Computed values

MACE-MPA-0 (machine-learned potential) run on V₂O₅ (#139) finished: unit cell volume (14 atoms) = 224.7 Å³
DFT (PBEsol) run on Au₂SrSi₂ (#139) finished: unit cell volume (Z = 2) = 193.8 Å³
MACE-MPA-0 (machine-learned potential) run on ZnAgNi₂ (#123) (remark: doubtful: it relaxed to a cell whose proportions differ from the given one's by over 8%) finished: unit cell volume (4 atoms) = 52.83 Å³
HISS+SOC run on Ag₂BaSiS₂Te₂ (#5) finished: unit cell volume = 444.5 Å³, number of atoms in the cell = 16
DFT-LDA run on TaAu₃Se₄ (#215) finished: unit cell volume = 211.2 Å³, number of formula units Z = 1
r2SCAN meta-GGA run on Sc2PdAl (Fm-3m) finished: unit cell volume = 301.4 Å³, number of formula units Z = 4
r2SCAN meta-GGA run on Sr3Mg7Ga4 (C2/m) finished: unit cell volume (28 atoms) = 703.4 Å³
r2SCAN meta-GGA run on Zn₅HgS₄Te₂ (#146) finished: unit cell volume (hexagonal axes, 36 atoms) = 838.9 Å³
r2SCAN meta-GGA run on CuAu₃Co (#15) (remark: not the ground state; doubtful) finished: unit cell volume = 307.0 Å³, number of atoms in the cell = 20
DFT (PBE) run on Zr₂VCN₂ (#107) (remark: doubtful) finished: unit cell volume (Z = 2) = 137.6 Å³
HSE06+D3 run on W₂ZrO₈ (#164) (remark: doubtful: two programs disagree under rVV10) finished: unit cell volume = 185.3 Å³, number of atoms in the cell = 11
DFT (PBEsol) run on ZnPmSbO (#129) finished: unit cell volume = 158.9 Å³, number of formula units Z = 2
r2SCAN meta-GGA run on Ni₇B₃ (#186) finished: unit cell volume = 178.8 Å³, number of formula units Z = 2
r2SCAN meta-GGA run on GaPd₃Sr₂Sb₄ (#115) finished: unit cell volume = 240.8 Å³, number of atoms in the cell = 10
r2SCAN+rVV10 run on Ba₅SiB₂N₆ (#44) finished: unit cell volume = 556.9 Å³, number of atoms in the cell = 28
r2SCAN+rVV10 run on SnGaAg₃O₅ (#13) finished: unit cell volume = 1060 Å³, number of formula units Z = 8